crystal  symmetry  theory  plasma energy (carriers by spin, majority) [eV]  states at Fermi level (carriers by spin, majority) [per eV per atom]  electron phonon coupling lambda (carriers by spin, majority)  transport electron phonon coupling (carriers by spin, majority)  plasma energy (carriers by spin, minority) [eV]  states at Fermi level (carriers by spin, minority) [per eV per atom]
perovskite calcium ferrate(IV)  Pnma  DFT-PBEsol  3.1  0.12  0.70  1.01  2.6  0.18